Computed values

As (Cmce), sheet, 5 layers
functional: PBE+D3(BJ)
cleavage energy: 0.7 J m⁻²